First-principles data

Pu7O12 (space group R-3, rhombohedral) was studied in r²SCAN+U, where its calculated total gap width in the non-metallic spin channel equals 4.23 eV.
Within r2SCAN meta-GGA, TaMo (space group Imma, orthorhombic) is found to have a shear modulus G of 97 GPa and an E of 257 GPa.
YAgZrS4(110) (space group Imma, orthorhombic) (outermost layer a half layer of Ag, subsurface S, from the bulk band edges) was studied in HSE06 hybrid DFT, where its surface electron affinity equals 4.41 eV.
Cs7Ni4F15 (space group P21/c) was studied in r²SCAN+U, where its magnetic moment per atom equals 0.00 μ_B/atom.